{"formula": "Nb2Ir3Ru3", "sg": "P-3m1, No. 164", "xc": "MACE-MPA-0 (machine-learned potential)", "shear modulus (Hill average) [GPa]": 135.9, "Young's modulus (Hill average) [GPa]": 356.7, "elastic constant C11 [GPa]": 521.5, "elastic constant C12 [GPa]": 231.6, "elastic constant C13 [GPa]": 199.4, "elastic constant C33 [GPa]": 550.7}
{"formula": "In3Al2N3As2", "sg": "R3m, No. 160", "xc": "PET-OMat-S (machine-learned potential)", "shear modulus (Hill average) [GPa]": 26.61, "Young's modulus (Hill average) [GPa]": 72.08, "elastic constant C11 [GPa]": 108.5, "elastic constant C12 [GPa]": 59.80, "elastic constant C13 [GPa]": 63.48, "elastic constant C33 [GPa]": 169.5}